formula, symmetry, method, remark, magnetic moment [μB per formula unit]
ScCrTaO7, C2/m, r²SCAN+rVV10, -, 0.00
RaPtF6, R-3, r²SCAN+rVV10, -, 0.00
PbSi3O8, P3_221, r2SCAN, -, 0.00
spinel Sn2GeN4, -, r2SCAN, -, 0.00
Ba(BrO3)2, C2/c, r2SCAN, -, 0.00
NpAl2, P6/mmm, LDA, another spin order may be lower, 3.22
PbBiO2I, Cmcm, r2SCAN, -, 0.00
MnFe3Co2Pt4, Pmm2, PBEsol, doubtful: a reported test of magnetic order or of stability may not show what is said of it; another spin order may be lower, 10.27
FeCo3B2, Fmm2, SCAN, -, 6.52
Sr5MnS6, C2/m, r²SCAN+rVV10, -, 0.00
Np2Pt2In, P4/mbm, PBEsol+SOC, not the ground state, 6.20
CoPd, R-3m, r2SCAN, -, 2.22
MnCoPtNi, Imma, PBE, another spin order may be lower, 5.35
TaW3N6, P63/mcm, r2SCAN, -, 0.00
LuAgSe2, P2_12_12_1, r2SCAN, -, 0.00
La4ON2, R-3m, PBEsol, -, 0.00
KAcF4, P-6, r2SCAN, -, 0.00
CoNi, C2/m, r2SCAN, -, 2.6
Ga5IrSi3O15, P2_1/m, HSEsol, -, 0.00
AgAl5, P-3m1, r2SCAN, -, 0.00
Ti8Co6PdPt, P2/m, r2SCAN, another spin order may be lower, 6.73
UCoC2, P4/nmm, r2SCAN, -, 0.00
Mg2Hg2TeSe3, C2, r²SCAN+rVV10, -, 0.00
BaMoH6, R-3m, PBEsol+SOC, another spin order may be lower, 2.27